Computed values

At the r2SCAN level, Pt7Zn3 (C2/m) shows a single-crystal elastic constant C44 of 95.5 GPa, a single-crystal elastic constant C55 of 58.1 GPa, a single-crystal elastic constant C66 of 93.9 GPa, a single-crystal elastic constant C15 of 15.6 GPa, a single-crystal elastic constant C25 of 6.8 GPa and a single-crystal elastic constant C35 of -22.1 GPa. At the r2SCAN level, La<sub>4</sub>Ga<sub>2</sub>O<sub>9</sub> cuspidine shows a single-crystal elastic constant C44 of 51.6 GPa, a single-crystal elastic constant C55 of 46.7 GPa, a single-crystal elastic constant C66 of 51.5 GPa, a single-crystal elastic constant C15 of 4.1 GPa, a single-crystal elastic constant C25 of -1.3 GPa and a single-crystal elastic constant C35 of 2.8 GPa. According to r2SCAN+rVV10, 3R-Nb<sub>2</sub>CS<sub>2</sub> has a single-crystal elastic constant C11 of 285 GPa, a single-crystal elastic constant C12 of 61.5 GPa, a single-crystal elastic constant C13 of 24.3 GPa, a single-crystal elastic constant C33 of 62.9 GPa, a single-crystal elastic constant C44 of 18.2 GPa and a single-crystal elastic constant C14 of -6.4 GPa. According to r2SCAN, ScNi5B2 (Immm) has a single-crystal elastic constant C11 of 286 GPa, a single-crystal elastic constant C12 of 167 GPa, a single-crystal elastic constant C13 of 171 GPa, a single-crystal elastic constant C22 of 364 GPa, a single-crystal elastic constant C23 of 148 GPa and a single-crystal elastic constant C33 of 300 GPa. According to r2SCAN+rVV10, La2YP3 (P-3m1) has a single-crystal elastic constant C11 of 147 GPa, a single-crystal elastic constant C12 of 42.4 GPa, a single-crystal elastic constant C13 of 55.6 GPa, a single-crystal elastic constant C33 of 137 GPa, a single-crystal elastic constant C44 of 66.0 GPa and a single-crystal elastic constant C14 of 18.3 GPa. At the r2SCAN level, monoclinic SrMgP<sub>2</sub>O<sub>7</sub> (P2<sub>1</sub>/c) shows a single-crystal elastic constant C46 of -9.7 GPa. According to r2SCAN, triclinic Y<sub>4</sub>(Te<sub>4</sub>O<sub>10</sub>)(SO<sub>4</sub>)<sub>4</sub> (P-1) has a single-crystal elastic constant C45 of -1.2 GPa, a single-crystal elastic constant C46 of -0.2 GPa and a single-crystal elastic constant C56 of -0.3 GPa. At the r2SCAN+rVV10 level, monoclinic Y<sub>4</sub>Se<sub>3</sub>S<sub>2</sub> (C2/m) shows a single-crystal elastic constant C46 of -12.9 GPa. According to r2SCAN, Sr3Ga2N4 (Pnna) has a single-crystal elastic constant C11 of 172 GPa, a single-crystal elastic constant C12 of 61.6 GPa, a single-crystal elastic constant C13 of 64.0 GPa, a single-crystal elastic constant C22 of 181 GPa, a single-crystal elastic constant C23 of 32.5 GPa and a single-crystal elastic constant C33 of 143 GPa. According to r2SCAN+U, monoclinic MnTeO<sub>4</sub> (P2<sub>1</sub>/c) has a single-crystal elastic constant C46 of -43.8 GPa. At the r2SCAN level, hexagonal Ca<sub>3</sub>Cu<sub>8</sub>Sn<sub>4</sub> (P6<sub>3</sub>mc) shows a single-crystal elastic constant C11 of 138 GPa, a single-crystal elastic constant C12 of 56.4 GPa, a single-crystal elastic constant C13 of 49.3 GPa, a single-crystal elastic constant C33 of 127 GPa and a single-crystal elastic constant C44 of 28.9 GPa. At the r2SCAN and PBEsol+U level, hexagonal Nd<sub>4</sub>MnOSe<sub>6</sub> (P6<sub>3</sub>mc) shows a single-crystal elastic constant C11 of 111 GPa, a single-crystal elastic constant C12 of 55.6 GPa, a single-crystal elastic constant C13 of 45.8 GPa, a single-crystal elastic constant C33 of 129 GPa and a single-crystal elastic constant C44 of 28.4 GPa.